r2SCAN gives CaY2Al2 (No. 127) a Ca 3d projected DOS at the Fermi level (states/eV per Ca atom) of 0.38, an Y 4d projected DOS at the Fermi level (states/eV per Y atom) of 0.87 and an Al 3p projected DOS at the Fermi level (states/eV per Al atom) of 0.33.
r2SCAN gives CaCl3F12 (No. 161) a Ca 3d projected DOS at the Fermi level (states/eV per Ca atom) of 0.031, a Cl 3p projected DOS at the Fermi level (states/eV per Cl atom) of 1.84 and a F 2p projected DOS at the Fermi level (states/eV per F atom) of 0.54.
r2SCAN predicts that Y2Ni2Ga (No. 71) has an yttrium phonon band centre of 126 cm⁻¹, a nickel phonon band centre of 140 cm⁻¹ and a gallium phonon band centre of 148 cm⁻¹.
r2SCAN predicts that Cs4Ag3F10 (No. 139) has a mean atomic volume of 18.7 A^3/atom.
r2SCAN predicts that Ca2InTaO6 (No. 14) (temp. 300 K) has a phonon frequency below which 50% of the heat is carried of 61 cm⁻¹ and a phonon frequency below which 90% of the heat is carried of 204 cm⁻¹.
r2SCAN predicts that TiWCr4 (No. 216) has an electronic density of states at the Fermi level N(EF) of 0.88 per eV per atom.
r2SCAN gives ErZnAsO (No. 129) (remark: 4f levels left out) a distance to the convex hull of 0.0 meV atom⁻¹ and a ρ_calc of 8.01 g/cm³.
r2SCAN+rVV10 predicts that Tl2Hg2ZrCl6 (No. 12) has a formation energy per atom of -1.39 eV per atom.
r2SCAN with spin–orbit coupling predicts that BaZn(TeO3)Cl2 (No. 62) has a magnitude of the valence-band spin splitting of 0.00 meV, an α (VB spin splitting) of 0.00 eV Å, a conduction-band spin splitting of 0.00 meV and a k-linear conduction-band spin-splitting coefficient of 0.00 eV Å.
r2SCAN+rVV10 predicts that C6H4N6 (No. 14) has a distance to the convex hull of 444 meV atom⁻¹, a cohesive energy of 4.98 eV per atom and a ρ_calc of 1.56 g/cm³.
r2SCAN gives LiBa2Si3 (No. 70) a C11 of 94.3 GPa, a C12 of 20.0 GPa, a C13 of 20.3 GPa, a C22 of 92.3 GPa, a C23 of 20.7 GPa and a C33 of 73.0 GPa.
MVS predicts that IrPt2Sn (P4/mmm) has an electronic density of states near the Fermi level (within about 0.2 eV) of 0.540 states/eV per atom and a mean magnitude of the group velocity on the Fermi surface of 3.132 10⁵ m/s.
r2SCAN with spin–orbit coupling predicts that n-type carriers in PdGeS (No. 29) (remark: The undoped crystal's own electrons and holes change the coefficient by 10 μV/K or more up to 10¹⁹ per cm³ at 600 K and up to 10²⁰ at 900 K, and the second set's often at heavier doping and lower temperature too. Those values hang on the gap, and on giving electrons and holes the same relaxation time. r2SCAN usually makes a gap too narrow. HSE06 gives these bands a gap of 0.46 eV) has a maximum power factor per unit relaxation time (PF/τ) for Seebeck magnitudes ≥ 100 μV/K at 300 K of 6.5 ×10¹⁰ W/(m K² s) and a maximum power factor per unit relaxation time (PF/τ) for Seebeck magnitudes ≥ 100 μV/K at 600 K of 24 ×10¹⁰ W/(m K² s).
r2SCAN+rVV10 gives the (011) surface of TiSnO3 (P21/m) (ending in Sn over O) an E_surf of 0.69 J/m^2.
r2SCAN predicts that a neutral Hf-on-Rh antisite in Hf4RhAu (P4/mmm) (24-atom cell, from the pure elements) has a formation enthalpy of 3.85 eV.
MACE-MPA-0 (machine-learned potential) gives AgLiCdSiS4 (No. 82) a mean atomic volume of 22.0 A^3/atom.
the bands' velocities (r2SCAN, with PBEsol's spin-orbit correction) predicts that Hf4Ni3CuSn4 (No. 215) (spin-orbit: if heavy) has a ħω_p (r2SCAN, incl. any SOC correction) of 2.84 eV.
r2SCAN+rVV10 gives KC2N2I (No. 12) an effective mass of electrons in the [10−1] direction of 0.69 m₀, an electron effective mass along the b axis of 1.1 m₀ and an effective mass mn* for electrons 11° away from [101] of 1.8 m₀.
PET-OMAD-S (machine-learned potential) predicts that CaIrSn (P4/nmm) has a lowest optical phonon frequency at Γ (imaginary shown as negative) of 84.42 cm⁻¹.
HSE06 predicts that Re on Ga's site in amorphous InGaZnO4 (remark: this method missed its lab check; a learned potential made the glass; often inside a band) has a std. dev. over sites, vertical level vs. VBM, +3 → +2 of 0.16 eV.
HSE06 predicts that Sr2(CN2)ICl (No. 8) has a computed Eg (direct) of 5.41 eV, a computed Eg^SOC of 5.16 eV and a computed smallest same-k valence-to-conduction gap with SOC of 5.26 eV.
r2SCAN gives NdTe3 (neodymium tritelluride) (No. 63) a barrier height for layer gliding of 1.96 meV Å⁻² and an interlayer slip barrier (harder-to-shear interface if there are two) of 1.96 meV Å⁻².
r2SCAN predicts that LuBiO3 (No. 62) has a centre wavenumber of the strongest Raman band of 395 cm⁻¹, a percent area of the most intense Raman band of 25, a scattering efficiency of the strongest Raman line of 580 ×10⁻⁹ per cm per sr, a total Raman scattering efficiency of 2300 ×10⁻⁹ per cm per sr and an average electronic permittivity εel of 5.32.
r2SCAN predicts that Y2AgSn (No. 11) has an Y 4d projected DOS at the Fermi level (states/eV per Y atom) of 0.66, an Ag 4d projected DOS at the Fermi level (states/eV per Ag atom) of 0.043, a Sn 5s projected DOS at the Fermi level (states/eV per Sn atom) of 0.009 and a Sn 5p projected DOS at the Fermi level (states/eV per Sn atom) of 0.11.
r2SCAN+rVV10 gives KEuZnS3 (No. 63) a magnetic moment per atom of 1.00 μB per atom.
r2SCAN+rVV10 shifted to the HSE06 gap gives CsErSe2 (No. 166) (remark: 4f levels left out) an absorption threshold for vertical transitions at α = 1 μm⁻¹ of 3.37 eV, a computed absorption onset relative to the band gap of 0.80 eV, an absorption threshold for vertical transitions at α = 10 μm⁻¹ of 3.44 eV, a linear absorption coefficient (direct transitions, 589 nm) of 0.00 per μm and a photovoltaic efficiency limit of a 0.5 μm film from direct optical transitions of 1.3 %.
r2SCAN gives V2WCr (No. 71) a ρ_calc of 10.49 g/cm³, an energy relative to competing phases of 54 meV atom⁻¹, a cohesive energy of 5.19 eV per atom and a density of states at the Fermi level of 0.97 per eV per atom.
r2SCAN+U predicts that CdZnCo2F8 (Cmmm) (at 300 K) has an a-axis phonon thermal conductivity κph of 3.5 W/mK, a lattice thermal conductivity κl in the b direction of 3.7 W/mK and a κL,c of 5.2 W/mK.
r2SCAN+rVV10 predicts that Na2HgSI2 (No. 63) has a distance to the convex hull of 23 meV atom⁻¹, a cohesive energy of 2.54 eV per atom, a ρ_calc of 4.70 g/cm³ and a formation enthalpy with spin-orbit coupling of -1.033 eV per atom.
r2SCAN+U gives MnGaF5 (C2/c) a heat capacity per unit mass at constant volume and 298 K of 0.669 J g⁻¹ K⁻¹.
r2SCAN+rVV10 gives KLiUSe3 (No. 63) a magnetic moment per atom of 0.33 μB per atom.
r2SCAN+U gives Mn5OF11 (No. 1) an effective hole mass at 32 degrees from the direction perpendicular to the a–c plane of 1.1 m₀, an effective mass of holes in a direction inclined at 14° to [1−1−1] of 3.5 m₀ and an effective mass of holes in a direction inclined at 3° to [110] of 8.9 m₀.